Calculations on Li2NaPH2 (Pmc2_1, No. 26) with r2SCAN yield a unit-cell volume (Z = 2) of 156.6 Å³.

With r2SCAN, we obtain for Sr2Cu6P5 (I4/mmm) a cell volume V of 410.8 Å³, a number of formula units Z of 2 and a volume per atom of 15.80 Å³.